We ran HSE06 hybrid DFT on Na$_3$Sr$_2$PaO$_6$ (space group C2/m) and found that its calculated E$_g$^dir is 5.39 eV, its calculated E$_g$ (with SOC) is 5.07 eV and its calculated direct gap E$_g$,dir with spin-orbit coupling included is 5.14 eV.
When SrAgF$_4$ (space group C2/m) is calculated with HSE06 hybrid DFT, the calculated E$_g$^dir is 3.16 eV.
We ran HSE06 hybrid DFT on Cu$_2$Sc$_2$O$_5$ (space group Pna2$_1$) and found that its calculated E$_g$^dir is 3.58 eV.
We ran LC-ωPBE on SnP$_2$S$_6$ (space group R3) (on the r2SCAN+rVV10 structure) and found that its calculated E$_g$^dir is 7.24 eV.
We ran HSE06 hybrid DFT on Na2Ba2BiSb (space group P-6m2) and found that its calculated E$_g$^dir is 1.09 eV, its calculated E$_g$ (with SOC) is 0.35 eV and its calculated direct gap E$_g$,dir with spin-orbit coupling included is 0.77 eV.
When SrCu$_4$S$_3$ (space group Cmcm) is calculated with HSE06 hybrid DFT, the calculated E$_g$^dir is 1.23 eV and the calculated E$_g$ (with SOC) is 0.89 eV.
When SrMgMn(PO$_4$)$_2$ (space group P-1) is calculated with r2SCAN+U, the calculated E$_g$^dir is 4.24 eV.
We ran HSE06 hybrid DFT on Sr2MnMoO6 (space group I4/mmm) and found that its calculated E$_g$^dir is 1.13 eV.